We ran DFT-r2SCAN on Ca5Ga2P4 (Cmce) (at 2 GPa) and found that its largest P–ligand distance in the first coordination shell is 2.828 Å and its volume change is -4.910 %.